DFT results

Calculations on TiSe2 (No. 136) with AM05 yield a unit cell volume of 131.8 Å³, a number of atoms in the cell of 6 and a volume per atom of 21.97 Å³.
Calculations on BaSnF6 (Fm-3m) with PET-MAD-S 1.6+D3(BJ) (machine-learned potential) yield a conventional cell volume (32 atoms) of 762.2 Å³.
With r2SCAN, we obtain for KLi3Hg2 (No. 191) a cell volume of 146.5 Å³, a number of formula units Z of 1 and a volume per atom of 24.41 Å³.
With PBEsol+D3(BJ), we obtain for GaCl2Br (No. 12) a volume of the unit cell of 448.4 Å³ and a number of atoms in the cell of 16.
Calculations on BaCu8P4 (No. 2) with r2SCAN yield a cell volume of 197.5 Å³ and a number of atoms in the cell of 13.
With r²SCAN+rVV10, we obtain for Hf2ON2 (No. 1) a cell volume V of 504.4 Å³ and a number of atoms in the cell of 40.
Calculations on CaY2SnO6 (R3) with r2SCAN yield a unit-cell volume (hexagonal axes, Z = 3) of 416.5 Å³.
With PET-OMat-S (machine-learned potential), we obtain for Zn7Mg (No. 187) a unit-cell volume of 125.3 Å³ and a number of formula units Z of 1.
Calculations on CrHf3S8 (R-3m) with r²SCAN+rVV10 yield a volume of the conventional unit cell (hexagonal axes) of 776.5 Å³ and a number of formula units Z of 3.
Calculations on ScGaN2 (No. 166) with SevenNet-0 (machine-learned potential) yield a conventional cell volume (hexagonal axes) of 127.8 Å³ and a number of formula units Z of 3.
With HSE06, we obtain for BaMgPdCd (Cm) a cell volume of 231.2 Å³ and a number of atoms in the cell of 8.
With PET-OMat-S (machine-learned potential), we obtain for CsLuS2 (No. 166) a cell volume (hexagonal axes, 12 atoms) of 337.6 Å³.